Simulation summary

With PBEsol, we obtain for MgAg2SiTe4 in C2 a volume of the conventional unit cell of 484.0 Å³, a number of formula units Z of 2 and a volume per atom of 30.25 Å³.
Calculations on zinc germanium nitride in R3m with PET-MAD-S 1.6 (machine-learned potential) yield a cell volume (hexagonal axes) of 138.2 Å³ and a number of atoms in the cell of 12.
With PBEsol, we obtain for NaNbS2 in P63/mmc a cell volume (Z = 2) of 140.8 Å³.
Calculations on LaRuGeN in P4/nmm with LDA yield a unit-cell volume (Z = 2) of 133.2 Å³ and a volume per atom of 16.65 Å³.
With LDA, we obtain for BrI in Cmcm a unit cell volume of 260.9 Å³ and a number of formula units Z of 4.
Calculations on Au2AgSn2 in P-3m1 with SOGGA yield a volume of the unit cell (5 atoms) of 107.2 Å³ and a volume per atom of 21.45 Å³.
With r2SCAN, we obtain for SrMg3SiN4 in I41/a a volume of the unit cell (Z = 16) of 1797 Å³.
Calculations on RbMn2FeS4 in P2 with r2SCAN yield a unit-cell volume of 215.4 Å³, a number of atoms in the cell of 8 and a volume per atom of 26.92 Å³.
Calculations on HgZnTe2 in P-4m2 with PET-OMAD-S (machine-learned potential) yield a cell volume V of 124.6 Å³, a number of formula units Z of 1 and a volume per atom of 31.16 Å³.
With r2SCAN, we obtain for TlLaIn2Cl6 in R3 (remark: doubtful: it relaxed to a cell whose proportions differ from the given one's by over 8%) a cell volume (hexagonal axes, Z = 3) of 1008 Å³.
Calculations on NiNbTe2 in Pmna with r2SCAN+rVV10 yield a unit cell volume of 364.3 Å³ and a number of formula units Z of 4.
With GFN1-xTB (tight binding), we obtain for In5P2As3 in I-4m2 a unit cell volume of 548.8 Å³ and a number of atoms in the cell of 20.
Calculations on VO(OH)2 in Imm2 with r2SCAN+rVV10 yield a unit-cell volume (24 atoms) of 199.0 Å³.
Calculations on KZn2I5 in C2 with AM05 yield a conventional cell volume of 700.5 Å³ and a number of atoms in the cell of 16.
Calculations on Ti2MoPd in Fm-3m with r2SCAN+SOC yield a volume of the unit cell of 246.0 Å³ and a number of formula units Z of 4.
With r2SCAN+rVV10, we obtain for BiGe16Te15 in R-3m a volume of the conventional unit cell (hexagonal axes, 192 atoms) of 5530 Å³.
With PBE+D3(BJ), we obtain for SnSi4C5 in P3m1 a volume of the conventional unit cell of 113.9 Å³ and a number of formula units Z of 1.
Calculations on rubidium tetrathioarsenate in I-43m with HSE06 yield a unit cell volume (Z = 2) of 522.1 Å³.
With r2SCAN+rVV10, we obtain for CsPaS3 in P63/mmc a unit cell volume of 634.8 Å³ and a number of formula units Z of 4.
With r2SCAN, we obtain for V5MoRu4 in P4/mmm a unit-cell volume (10 atoms) of 135.8 Å³.
Calculations on Sn2SSe in Amm2 with rev-vdW-DF2 yield a conventional cell volume of 203.9 Å³, a number of formula units Z of 2 and a volume per atom of 25.49 Å³.
With PET-MAD-S 1.6 (machine-learned potential), we obtain for SrAgSi in I-4m2 a unit-cell volume of 301.8 Å³ and a number of formula units Z of 4.
With PBE, we obtain for tetragonal lead titanate (remark: doubtful: it relaxed to a cell whose proportions differ from the given one's by over 8%) a unit cell volume of 70.27 Å³, a number of atoms in the cell of 5 and a volume per atom of 14.05 Å³.
With r2SCAN, we obtain for Sr2GaRhO5 in Cmc21 a cell volume V (36 atoms) of 460.8 Å³ and a volume per atom of 12.80 Å³.